Computed values

GaPSi (R3m, #160) by optB88-vdW → transverse acoustic velocity vT in polycrystalline form 4.002 km s⁻¹, θD from elastic constants 478.6 K
PtSb2S4 (P21/m) by HSE06+D3 → cell volume per atom 21.3 Å3/atom
CuFO3V (P-1, #2) by r2SCAN meta-GGA → maximum phonon frequency 1038 cm^-1, highest long-wavelength LO phonon frequency ωLO 1038 cm^-1, arithmetic mean of the phonon frequencies 372 cm^-1, Debye temperature ΘD based on the mean phonon frequency ⟨ω⟩ 713 K, widest phononic band gap 120 cm^-1, ZPE 69.1 meV per atom
Cu2F8Zr (I222, #23) by r2SCAN shifted to the HSE06 gap → refractive index n along [100] at λ = 589 nm 1.52, RI at 589 nm (along b) 1.53, refractive index along the c axis at 589 nm 1.56
Sr3P2 (Ia-3), at 300 K by r2SCAN+rVV10 → frequency at 50% cumulative lattice thermal conductivity for 100 nm grains 46 cm^-1, frequency at 90% cumulative lattice thermal conductivity for 100 nm grains 91 cm^-1
AlRu4Sc3 (Pmmm, #47) by r2SCAN meta-GGA → reflectance at 450 nm 43 %, reflectance at 550 nm 34 %, reflectance at 633 nm 42 %, reflectance at 650 nm 47 %
YSn2Se4 (Cmcm) by r2SCAN+rVV10 → Fermi-level density of states 0.35 per eV per atom
BiMnRhO6 (P42nm) by r2SCAN+U → net magnetic moment μ 0.33 μB per atom
C4GeSn (P3m1, #156) by HSE06 hybrid DFT → cell volume per atom 10.9 Å3/atom
LuNiP (P63/mmc) by r2SCAN meta-GGA → formation energy per atom -1.29 eV atom⁻¹
Mo8NbW (P-1), on the lattice of Mo8CrW by HSE06 hybrid DFT → density of states within about 0.2 eV of the Fermi energy 0.401 states/eV per atom
AgCa2Ge3Pt4 (P-4m2, #115) by r2SCAN meta-GGA (remark: elastically unstable) → elastic stiffness constant C11 128 GPa, elastic stiffness constant C12 83.2 GPa, elastic stiffness constant C13 118 GPa, elastic stiffness constant C33 178 GPa, elastic stiffness constant C44 24.0 GPa, elastic stiffness constant C66 -15.8 GPa